Formula	Space group	Theory	Remark	Result
Gd₃Au₄Ge₄	Immm, no. 71	r2SCAN meta-GGA	-	net moment per formula unit 7.22 μB
KTiO₂	R3̄m, no. 166	r²SCAN+rVV10	-	net magnetic moment 0.00 μB per formula unit
Co₂BPSe₆	P3̄1m, no. 162	r²SCAN+rVV10	-	net magnetic moment 0.00 μB/formula unit
Dy₃Rh₂Ga₉	Immm, no. 71	r2SCAN meta-GGA	4f moments left out	magnetic moment per formula unit 0.00 μB